{"formula": "Li2Mg11Cd4Ge2Te18", "sg": "C222", "xc": "r²SCAN", "volume of the conventional unit cell [Å³]": 2493, "number of formula units Z": 2}
{"formula": "Ca2Ta2O7", "sg": "Fd-3m", "xc": "MACE-MPA-0 (machine-learned potential)", "volume of the conventional unit cell (88 atoms) [Å³]": 1176}
{"formula": "TaPd3Te", "sg": "Amm2", "xc": "GGA-PBEsol", "volume of the conventional unit cell (Z = 4) [Å³]": 369.0}
{"formula": "Ho4O5Br2", "sg": "P-4m2", "xc": "r2SCAN+D4", "volume of the conventional unit cell (Z = 1) [Å³]": 196.1, "volume per atom [Å³]": 17.83}
{"formula": "LaCu", "sg": "Pnma", "xc": "r²SCAN", "volume of the conventional unit cell (Z = 4) [Å³]": 197.0, "volume per atom [Å³]": 24.62}
{"formula": "MnSn2O6", "sg": "P4_2/mnm", "xc": "HSE", "volume of the conventional unit cell (18 atoms) [Å³]": 198.5}
{"formula": "Sc3AsSe6", "sg": "C2/m", "xc": "r2SCAN+rVV10", "volume of the conventional unit cell (Z = 4) [Å³]": 970.4, "volume per atom [Å³]": 24.26}
{"formula": "AuIn", "sg": "Pnma", "xc": "MACE-MPA-0 (machine-learned potential)", "volume of the conventional unit cell [Å³]": 177.2, "number of formula units Z": 4}
{"formula": "MnCoHfSi2", "sg": "I-4m2", "xc": "DFT-LDA", "volume of the conventional unit cell (Z = 2) [Å³]": 130.5}
{"formula": "C6H7N2NaO6", "sg": "P-1", "xc": "r2SCAN+rVV10", "volume of the conventional unit cell [Å³]": 425.9, "number of formula units Z": 2, "volume per atom [Å³]": 9.680}
{"formula": "RbNa2H3", "sg": "Immm", "xc": "DFT-LDA", "volume of the conventional unit cell (Z = 2) [Å³]": 202.0, "volume per atom [Å³]": 16.83}
{"formula": "Ba2Si (dibarium silicide)", "sg": "Pnma", "xc": "GGA-PBEsol", "volume of the conventional unit cell [Å³]": 436.5, "number of formula units Z": 4}